formula & space group & theory & conventional cell volume (24 atoms) [Å³] \\
\hline
Nb₁₀SnPb & C2/m, no. 12 & HSE06 hybrid DFT & 443.4 \\